DFT results

Crystal; Symmetry; Case; Theory; Result; experiment
CuNiS6; Pnn2; -; r2SCAN+rVV10; "density 3.87 g/cm³; energy above competing phases 57 meV/atom; cohesive energy 3.63 eV/atom; states at Fermi level 0.53 per eV per atom"; -
PbGaSnH; P3m1; -; PBEsol; "density 8.063 g/cm³; mean distance to the nearest neighbour 2.170 Å; lattice constant a 4.440 Å; lattice constant c 4.785 Å; mean distance from the Pb site to its 3 nearest neighbours 2.566 Å"; -
CaOsBH; P4/nmm; -; r²SCAN; "density 6.71 g/cm³; energy above competing phases 35 meV/atom; cohesive energy 5.13 eV/atom; states at Fermi level 0.38 per eV per atom"; -
CaCoSi2O6; C2/c; -; r2SCAN+U; "density 3.75 g/cm³; energy above competing phases -9 meV/atom"; -
VP2; C2/m; no spin; r²SCAN; "density 4.59 g/cm³; cohesive energy 4.47 eV/atom; states at Fermi level 0.11 per eV per atom"; VP2 (C2/m): density 4.557 g/cm³ (X-ray)
Rb3CoF6; Immm; -; r2SCAN+U; density 3.85 g/cm³; -
LiNi2AlO4; I4/mmm; -; r2SCAN+U; density 5.22 g/cm³; -
Sr3Co2O7; I4/mmm; -; r²SCAN; "density 5.67 g/cm³; cohesive energy 5.04 eV/atom; states at Fermi level 0.39 per eV per atom"; -
YB2Br; I4/mmm; -; PBE; "density 4.11 g/cm³; cohesive energy 5.35 eV/atom; states at Fermi level 0.14 per eV per atom"; -
AcCrO3; Pm-3m; -; r2SCAN+U; "density 8.88 g/cm³; energy above competing phases -164 meV/atom"; -
Pb2TiTcO6; Pc; -; r2SCAN+U; "density 8.67 g/cm³; energy above competing phases 5 meV/atom"; -
Ti7N3; R3m; -; r²SCAN; "density 4.86 g/cm³; cohesive energy 5.97 eV/atom; states at Fermi level 0.80 per eV per atom"; -
LaAg2Si2; I4/mmm; -; r²SCAN; "density 6.90 g/cm³; energy above competing phases -26 meV/atom; cohesive energy 4.29 eV/atom; states at Fermi level 0.25 per eV per atom"; -
TaS3; P21/m; -; vdW-DF3-opt2; "density 6.42 g/cm³; energy above competing phases 33 meV/atom; states at Fermi level 0.23 per eV per atom"; TaS3 (monoclinic, P21/m): density 6.2 g/cm³ (X-ray diffraction)
Rb2AgF4; I4/mmm; -; r²SCAN; "density 4.43 g/cm³; energy above competing phases 4 meV/atom; cohesive energy 3.42 eV/atom"; -
Fe2InCrSe6; P21/m; -; r²SCAN; "density 5.10 g/cm³; cohesive energy 3.54 eV/atom; states at Fermi level 0.15 per eV per atom"; -
ST12 Ge; -; -; r²SCAN; "density 5.77 g/cm³; energy above competing phases 177 meV/atom; cohesive energy 3.70 eV/atom"; "density 5880 kg/m³ (γ, tP12, metastable, decompressed from high pressure); Ge (Fd-3m): cohesive energy 3.87 eV per atom"
Sr2Sn; Fm-3m; -; r²SCAN; "density 3.80 g/cm³; energy above competing phases 16 meV/atom; cohesive energy 3.02 eV/atom"; Sr2Sn (NiSiTi type, Pnma): density 4.29 g/cm³ (X-ray diffraction)
MnVBr4; P21/c; -; r2SCAN+U; "density 4.47 g/cm³; energy above competing phases 61 meV/atom"; -
NiMnS2; P63mc; -; r²SCAN; "density 4.78 g/cm³; energy above competing phases 27 meV/atom; cohesive energy 4.22 eV/atom"; -
Ba3LaSb3; R3c; -; r2SCAN+rVV10; "density 5.64 g/cm³; energy above competing phases -36 meV/atom; cohesive energy 4.15 eV/atom"; -
Ag2PbO2; C2/c; -; r2SCAN+rVV10; "density 8.85 g/cm³; cohesive energy 3.67 eV/atom"; -
KBaLaI6; P-31c; -; r²SCAN; "density 3.80 g/cm³; energy above competing phases 40 meV/atom; cohesive energy 3.43 eV/atom"; -
RaHfO3; Pm-3m; -; r²SCAN; "density 10.01 g/cm³; energy above competing phases -55 meV/atom; cohesive energy 6.84 eV/atom"; -